DFT results

According to r2SCAN+rVV10, Mg8In11Sn8As27 [I-4m2] has a total magnetic moment of 0.00 μB per formula unit.

At the r2SCAN+rVV10 level, indium tellurate (In2TeO6) [P321] shows a magnetic moment of 0.00 μB/formula unit.

At the DFT-r2SCAN level, Ca2Al2O5 [Pmc21] shows a total magnetic moment per formula unit of 0.00 μB.

At the HSE06+D3 level, SiS2F12 [R-3] shows a total magnetic moment per formula unit of 0.00 μB.

According to DFT-r2SCAN, SnGe7 [P-43m] has a net moment of 0.00 μB/formula unit.

At the DFT-r2SCAN level, Ru3IrZnGa3 [R-3m] shows a total spin moment per formula unit of 1.23 μB.

At the DFT-PBE level, Ti5SnS4 [P-6m2] shows a net magnetic moment of 0.00 μB/formula unit.

At the DFT-r2SCAN level, L12 Ti3Hg shows a magnetic moment of 4.1 μB per formula unit.

At the r2SCAN+rVV10 level, (H3O)Ca(HSO4)3 [R3c] shows a total spin moment of 0.00 μB/formula unit.

At the DFT-r2SCAN level, CrPd12Bi3 [P4/mmm] shows a total spin moment of 0.00 μB per formula unit.

According to r2SCAN+rVV10, Rb4PtBi2 [C2/m] has a total spin moment of 0.00 μB per formula unit.

According to DFT-r2SCAN, Ti2In [P-3m1] has a total spin moment per formula unit of 0.82 μB.